Computed values

compound, space group, case, functional, remark, result
GdPdZn, P-62m, -, r2SCAN, -, nearest-neighbour bond length d(Pd–Zn) 2.64 Å; nearest-neighbour bond length d(Gd–Pd) 2.94 Å
La5Pt6In11, Cmmm, -, r2SCAN, -, N_5d(EF) of La in states/(eV·La atom) 0.32; N_4f(EF) of La in states/(eV·La atom) 0.057; N_5d(EF) of Pt in states/(eV·Pt atom) 0.14; N_5s(EF) of In in states/(eV·In atom) 0.032; N_5p(EF) of In in states/(eV·In atom) 0.17
Mo3B2(100) on Mg2SiO4(100), -, -, r²SCAN+rVV10, -, d_min (film–substrate) 2.19 Å; interface dipole potential 2.00 eV
Zn3Ga9O16, P-4m2, -, r2SCAN, -, cell volume per atom 10.5 Å3/atom
Mg3Cu2Ga9, Immm, -, r2SCAN, -, electronic DOS at the Fermi energy 0.27 per eV per atom
tetragonal zircon BiVO4, I41/amd, "+1.6% uniaxial strain along [100], other dimensions held", PBE0, -, theoretical energy band gap 4.70 eV
InVSe2, P-6m2, "(11-20) facet, 6.6 Å thick film", PET-OMAD-S (machine-learned potential), -, surface formation energy 0.89 J m⁻²
LaYInSn, Amm2, -, r2SCAN, -, electronic DOS at the Fermi energy 0.62 per eV per atom
Y2Pd2O5, P4_2/m, -, r2SCAN, -, stiffness matrix element C11 230 GPa; stiffness matrix element C12 109 GPa; stiffness matrix element C13 105 GPa; stiffness matrix element C33 343 GPa; stiffness matrix element C44 31.2 GPa; stiffness matrix element C66 75.0 GPa
Na2ThOs4Si2P2, P4/nmm, -, r2SCAN, -, A({001})/A_total from the Wulff construction 71 %
ordered Zr0.5Ti2.5C2, P3m1, -, r2SCAN, -, cell volume per atom 12.9 Å3/atom
Mg2AgGaSe4, I-42m, -, r2SCAN, -, unit-cell edge length a 6.011 Å; lattice constant c 11.33 Å; crystal density 4.398 g/cm^3; avg. NN distance rNN 2.486 Å; d_min(Mg–first shell) 2.570 Å; maximum first-shell bond length around magnesium 2.570 Å
C12H16Br2CuN4O4, P2_1/c, -, r²SCAN+rVV10, -, number of 2p electrons per carbon atom in filled states 2.5; normalized first moment of the occupied C 2p projected density of states about the VBM -5.54 eV; number of 2p electrons per oxygen atom in filled states 4.9; normalized first moment of the occupied O 2p projected density of states about the VBM -4.36 eV; number of 4p electrons per bromine atom in filled states 5.7; normalized first moment of the occupied Br 4p projected density of states about the VBM -1.05 eV
Sc5Mn, C2/m, -, r2SCAN, -, modulus of rigidity 33.6 GPa; elastic modulus (E) 84.3 GPa; Poisson ratio 0.25; crystal density 3.35 g/cm^3; bulk modulus 57.1 GPa; AU 0.98
Hf3Zr3PdSb2, P-62m, -, HSE03+SOC, -, theoretical energy band gap 0.00 eV
La2Ti2O7, C2/m, -, r2SCAN, without LO-TO splitting, highest Γ-point phonon frequency 846 cm⁻¹
MgAgInGa, R3m, -, r2SCAN, -, N_4d(EF) of Ag in states/(eV·Ag atom) 0.049; N_5s(EF) of In in states/(eV·In atom) 0.12; N_5p(EF) of In in states/(eV·In atom) 0.25; N_4s(EF) of Ga in states/(eV·Ga atom) 0.055; N_4p(EF) of Ga in states/(eV·Ga atom) 0.37
BaPd, R-3m, -, HSE06, doubtful, minimum optical phonon frequency ω_min at the Γ point (imaginary modes negative) 46.68 cm⁻¹
CdGa2SnAs4, I-42m, -, r2SCAN, -, cell volume per atom 25.4 Å3/atom
Co7Al, Fm-3m, +0.75% uniaxial strain along [001], PBEsol, -, minimum optical phonon frequency ω_min at the Γ point (imaginary modes negative) 94.56 cm⁻¹
Rb2SnTe5, I4/mcm, -, r²SCAN+rVV10, -, CBM effective mass 0.45 m_0
Zr6IrAl2, P-62m, -, r2SCAN, -, electronic DOS at the Fermi energy 1.14 per eV per atom
Ti2CuAl3, R-3m, "(11-20) in-plane biaxial strain of +2.25%, no out-of-plane cell relaxation", PBEsol, -, minimum optical phonon frequency ω_min at the Γ point (imaginary modes negative) 106.2 cm⁻¹
Cmcm CsCuO(110) on P-3m1 Ba5Nb4O15(0001), -, -, r²SCAN+rVV10 with HSE06 band edges, -, valence band step from Ba5Nb4O15 to CsCuO 2.11 eV; conduction band step from Ba5Nb4O15 to CsCuO 0.199 eV